crystal; space group; method; result
K3AgTe5; P2/m; r2SCAN+rVV10; "ρ_calc 4.34 g/cm3; E_hull (compound itself excluded from the hull) 90 meV atom⁻¹; atomisation energy per atom 2.69 eV per atom; N(EF) 0.23 per eV per atom"
TlHgO2Cl; C2/m; HSE; ΔEf -0.48 eV per atom
KOH·4H2O; #1; r2SCAN+rVV10; "ρ_calc 1.74 g/cm3; E_hull (compound itself excluded from the hull) 22 meV atom⁻¹; atomisation energy per atom 3.57 eV per atom"
CaCH; #12; r2SCAN+rVV10; average volume per atom 14.5 A^3/atom